{"compound": "scandium platinum antimonide Sc2Pt9Sb", "space_group": "P4/mmm, tetragonal", "method": "r2SCAN", "unscreened Drude plasma frequency ħω_p [eV]": 2.76, "minimum principal-axis bare plasma energy ħω_p,min [eV]": 2.54, "first (lowest) plasmon energy [eV]": 12.48, "αs (opaque sample) [%]": 42, "visible light transmission (VLT) through a 10 nm film [%]": 12, "hyperbolic spectral bandwidth Δ(ħω) [eV]": 0.00}
{"compound": "sodium gold antimonide Na2AuSb2", "space_group": "C2/m, monoclinic", "method": "r2SCAN+rVV10", "Au 5d partial density of states at the Fermi level per eV per Au atom": 0.14, "Sb 5s partial density of states at the Fermi level per eV per Sb atom": 0.020, "Sb 5p partial density of states at the Fermi level per eV per Sb atom": 0.56}